PBEsol predicts that the (101) surface of La2Pd4Al3 [Cmce] has a work function of 3.8 eV.
r2SCAN+rVV10 predicts that amorphous (SiO2)0.677(TiO2)0.265(Al2O3)0.058 (remark: a learned potential made the glass) has an electronic dielectric constant of 2.63 and a static dielectric constant of 5.79.